First-principles data

Crystal, Space group, Method, Result
Pb3Si4C5, P3m1, DFT-r2SCAN, volume of the unit cell 202.5 Å³; number of formula units Z 1
Cs2CuF4, I4/mmm, DFT-r2SCAN, unit cell volume (Z = 2) 265.0 Å³; volume per atom 18.93 Å³
ScHS, P-6m2, DFT-r2SCAN, unit cell volume 37.38 Å³; number of formula units Z 1
PdAuIn2, Fm-3m, DFT-r2SCAN, unit-cell volume (Z = 4) 299.5 Å³